Simulation summary

tetragonal Al2ScLuO6 in I-42m / RPBE / conventional cell volume (20 atoms) 200.8 Å³
triclinic AlGaPtO5 in P-1 / DFT (r2SCAN) / conventional cell volume (16 atoms) 159.5 Å³ / volume per atom 9.970 Å³
hexagonal MoC in P63/mmc / DFT (PBEsol) / conventional cell volume 39.94 Å³ / number of formula units Z 2
L12 Ir3Ta in Pm-3m / DFT (PBE) / conventional cell volume (Z = 1) 60.37 Å³
tetragonal In4N2PAs in I-42m / hybrid DFT (HSE06) / conventional cell volume 330.3 Å³ / number of atoms in the cell 16 / volume per atom 20.64 Å³
rhombohedral NbY6Se12 in R-3 / DFT (PBEsol) / conventional cell volume (hexagonal axes, Z = 3) 1464 Å³
monoclinic Mo3Te2SSe3 in Cm / r2SCAN+rVV10 / conventional cell volume (18 atoms) 395.2 Å³
orthorhombic VO2F in Cmc21 / r2SCAN+U / conventional cell volume 428.5 Å³ / number of atoms in the cell 32
monoclinic Rh3Co2 in C2/m / DFT (r2SCAN) / conventional cell volume (10 atoms) 128.6 Å³ / volume per atom 12.86 Å³
trigonal Ga4Te3S in P3m1 / PBE+D3 / conventional cell volume 230.0 Å³ / number of formula units Z 1 / volume per atom 28.75 Å³
AgPtB in P-3m1 / DFT (r2SCAN) / conventional cell volume (Z = 4) 160.8 Å³
monoclinic MoNb4TaC3 in Cm / DFT (PBEsol) / conventional cell volume 243.2 Å³ / number of formula units Z 2 / volume per atom 13.51 Å³
K4BaP2 in R3m / r2SCAN+rVV10 / conventional cell volume (hexagonal axes) 699.1 Å³ / number of atoms in the cell 21 / volume per atom 33.29 Å³
tetragonal Mn5NiN5 in P4/mmm / DFT (PBEsol) / conventional cell volume 96.36 Å³ / number of formula units Z 1
monoclinic AlB3N3Sb in Cm / DFT (PBEsol) / conventional cell volume (Z = 2) 197.1 Å³
tetragonal Zn2Ba2Te3F2 in I-4m2 / DFT (r2SCAN) / conventional cell volume (Z = 2) 490.7 Å³ / volume per atom 27.26 Å³
CsCl-type ZnTm / BEEF-vdW / conventional cell volume (Z = 1) 43.96 Å³ / volume per atom 21.98 Å³
GaAlAs2O8 in P-1 / r2SCAN+rVV10 / conventional cell volume (12 atoms) 110.0 Å³
CuGa3P2Te2 in P-4m2 / PET-MAD-S 1.6 (machine-learned potential) / conventional cell volume (8 atoms) 188.7 Å³ / volume per atom 23.59 Å³
rhombohedral GaLuSeS in R3m / DFT (r2SCAN) / conventional cell volume (hexagonal axes, Z = 3) 301.6 Å³ / volume per atom 25.13 Å³
cubic AlCuNi3 in P213 / DFT (PBE) / conventional cell volume (Z = 4) 232.8 Å³
rhombohedral URbBr6 in R-3 / r2SCAN+rVV10 / conventional cell volume (hexagonal axes, Z = 3) 826.1 Å³
Zr4GeSb7 in Pm / DFT (PBEsol) / conventional cell volume 273.0 Å³ / number of atoms in the cell 12 / volume per atom 22.75 Å³
SrMoWS6 in C2 / PET-OMAD-S (machine-learned potential) / conventional cell volume 413.3 Å³ / number of formula units Z 2
TaGa2Ge2 in Pnma / DFT (r2SCAN) / conventional cell volume 1445 Å³ / number of formula units Z 16 / volume per atom 18.06 Å³
orthorhombic TiC2O6 in C222 / DFT (PBEsol) / conventional cell volume 204.6 Å³ / number of atoms in the cell 18
trigonal AlPt8 in P-31m / DFT (r2SCAN) / conventional cell volume 135.7 Å³ / number of atoms in the cell 9
tetragonal GaHg2CuS4 in I-4 / vdW-DF-cx / conventional cell volume (16 atoms) 355.4 Å³
fayalite (Fe2SiO4) / r2SCAN+U / conventional cell volume (Z = 4) 309.7 Å³
AlB2-type YSi2 / revTPSS / conventional cell volume (Z = 1) 56.11 Å³ / volume per atom 18.70 Å³
Ge2S3Se in P3m1 / rev-vdW-DF2 / conventional cell volume 123.4 Å³ / number of formula units Z 1
NiCu3 in I4/mmm / DFT (PBEsol) / conventional cell volume 176.3 Å³ / number of atoms in the cell 16